Calculated properties

According to MACE-MPA-0 (machine-learned potential), Hf2NbSiC4 in P3m1 has a B0 of 140 GPa.
According to r2SCAN, Al6CuLa in P4/mmm has a B0 of 82 GPa.